DFT results

r2SCAN+U run on KSrNpCl6 [P-31c, no. 163] finished: EFG Vzz (K) = 0.35 ×10²¹ V/m², EFG asymmetry parameter η at the K site = 0.00, magnitude of CQ(K) = 0.509 MHz, highest NQR transition frequency for K = 0.255 MHz, EFG Vzz (Sr) = 2.82 ×10²¹ V/m², EFG asymmetry parameter η at the Sr site = 0.00
r2SCAN+rVV10 run on ordered Cs0.125Rb0.375K0.5Br [R-3m, no. 166] finished: average Bader charge of Cs = 0.82 e, average Bader charge of Rb = 0.84 e, average Bader charge of K = 0.84 e, average Bader charge of Br = -0.84 e